Computed values

crystal & symmetry & theory & binding energy of a hydrogen-like acceptor [meV] & orbital radius of a hydrogen-like acceptor [Å] & static permittivity that screens a point charge \\
\hline
Hg2CdBe3Te6 & I-42d & r²SCAN+rVV10 & 33.8 & 16.4 & 12.9 \\